crystal & symmetry & case & method & calculated energy gap between occupied and unoccupied states [eV] \\
\hline
Al4NP3 & Amm2 & Zn at the Al position (next to 4 P), 1 out of 24 & DFT (r2SCAN) & 0.000 \\